First-principles data

We ran r2SCAN shifted to the HSE06 gap on monoclinic SrGeOsO6 (C2) and found that its theoretical onset above band gap is 0.01 eV, its onset of direct absorption at 10 per μm is 1.88 eV, its direct absorption at 589 nm is 0.79 per μm and its efficiency of an ideal solar cell 0.5 μm thick by direct absorption is 24.8 %.
We ran r2SCAN+U shifted to the HSE06 gap on monoclinic VTa2Zn2O8 (C2/c) and found that its theoretical onset above band gap is 0.05 eV, its onset of direct absorption at 10 per μm is 2.78 eV, its direct absorption at 589 nm is 0.00 per μm and its efficiency of an ideal solar cell 0.5 μm thick by direct absorption is 14.3 %.
We ran r2SCAN+rVV10 shifted to the HSE06 gap on tetragonal Sr4GeTe5 (I4) and found that its theoretical onset above band gap is 0.40 eV, its onset of direct absorption at 10 per μm is 2.97 eV, its direct absorption at 589 nm is 0.00 per μm and its efficiency of an ideal solar cell 0.5 μm thick by direct absorption is 5.1 %.
When monoclinic MoTl2Br4Cl2 (C2/m) is calculated with r2SCAN+U+rVV10 shifted to the HSE06 gap, the theoretical onset above band gap is 0.76 eV, the onset of direct absorption at 10 per μm is 2.06 eV, the direct absorption at 589 nm is 12 per μm and the efficiency of an ideal solar cell 0.5 μm thick by direct absorption is 14.0 %.
We ran r2SCAN+rVV10 shifted to the HSE06 gap on triclinic C14H15Cl2HgN3 (P-1) and found that its theoretical onset above band gap is 0.04 eV, its onset of direct absorption at 10 per μm is 2.55 eV, its direct absorption at 589 nm is 0.00 per μm and its efficiency of an ideal solar cell 0.5 μm thick by direct absorption is 11.4 %.
When monoclinic Hg2Sb3Br (C2/c) is calculated with r2SCAN+rVV10 shifted to the HSE06 gap, the theoretical onset above band gap is 0.30 eV, the onset of direct absorption at 10 per μm is 1.77 eV, the direct absorption at 589 nm is 22 per μm and the efficiency of an ideal solar cell 0.5 μm thick by direct absorption is 24.3 %.
We ran r2SCAN shifted to the HSE06 gap on tetragonal NpLuO4 (P4/mmm) and found that its theoretical onset above band gap is 0.62 eV, its onset of direct absorption at 10 per μm is 2.92 eV, its direct absorption at 589 nm is 0.00 per μm and its efficiency of an ideal solar cell 0.5 μm thick by direct absorption is 6.9 %.
When tetragonal BiCa4Te2I (I4/mmm) is calculated with r2SCAN shifted to the HSE06 gap+SOC, the theoretical onset above band gap is 0.20 eV, the onset of direct absorption at 10 per μm is 2.55 eV, the direct absorption at 589 nm is 6.4 per μm and the efficiency of an ideal solar cell 0.5 μm thick by direct absorption is 27.3 %.
When high-pressure orthorhombic WO2 is calculated with r2SCAN+U shifted to the HSE06 gap, the theoretical onset above band gap is 0.33 eV, the onset of direct absorption at 10 per μm is 2.23 eV, the direct absorption at 589 nm is 5.0 per μm and the efficiency of an ideal solar cell 0.5 μm thick by direct absorption is 20.8 %.
We ran r2SCAN+rVV10 shifted to the HSE06 gap on monoclinic NpBa2Cs3S6 (C2/m) and found that its theoretical onset above band gap is 0.41 eV and its onset of direct absorption at 10 per μm is 2.70 eV.